Crystal; Space group; System; Functional; Remark; Result; measured
Br4CsKTl2; P2/m; -; r2SCAN+rVV10; -; "V_zz at the Cs nucleus 2.09 ×10²¹ V/m²; EFG asymmetry parameter η at the Cs site 0.86; Cs quadrupolar coupling magnitude 0.174 MHz; highest Cs NQR frequency 0.034 MHz; V_zz at the K nucleus -0.39 ×10²¹ V/m²; EFG asymmetry parameter η at the K site 0.97"; -
BaBe2Si2O7; Pmn21; -; r²SCAN; -; "refractive index n_a (E ∥ a) 1.697; refractive index for polarisation parallel to the b-axis 1.708; refractive index n_c (E ∥ c) 1.704"; BaBe2Si2O7 (barylite, orthorhombic): refractive index = 1.7 (at 589 nm, single value)
Cs3Rb2S6U; C2/m; -; HSE; -; "magnitude of the largest U magnetic moment within atomic spheres 0.26 Bohr magnetons; magnitude of the largest S magnetic moment within atomic spheres 0.23 Bohr magnetons"; -
V2O5 (vanadium(V) oxide); Fdd2; -; r²SCAN; -; "ΔE_hull 52 meV/atom; atomization energy per atom 5.79 eV/atom; density 2.16 g/cm³"; V2O5 (Pmmn): cohesive energy = 5.6292 eV per atom (0 K), density = 3.357 g/cm³
C4H10Cl2FeN2; C2/c; -; r2SCAN+rVV10; -; "V_zz at the N nucleus -7.14 ×10²¹ V/m²; EFG asymmetry parameter η at the N site 0.27; N quadrupolar coupling magnitude 3.53 MHz; highest N NQR frequency 2.89 MHz; V_zz at the Fe nucleus 15.6 ×10²¹ V/m²; EFG asymmetry parameter η at the Fe site 0.14"; -
Ca3OSi; Imma; -; r2SCAN+SOC; The undoped crystal's own electrons and holes change the coefficient by 10 μV/K or more up to 10¹⁸ per cm³ at 600 K and up to 10¹⁹ at 900 K, and the second set's often at heavier doping and lower temperature too. Those values hang on the gap, and on giving electrons and holes the same relaxation time. r2SCAN usually makes a gap too narrow. HSE06 gives these bands a gap of 0.58 eV; "intrinsic c-axis thermopower at room temperature -71 μV/K; intrinsic c-axis thermopower at 600 K 22 μV/K; intrinsic c-axis thermopower at 900 K 41 μV/K"; -
Y2NiRhAl4; Amm2; -; r²SCAN; -; formation energy from the elements -0.78 eV/atom; -
Cs2CrH4F10; P21/c; (10-1) surface, ending in F over F and H, from the bulk band edges; r2SCAN+U; -; surface electron affinity 6.82 eV; -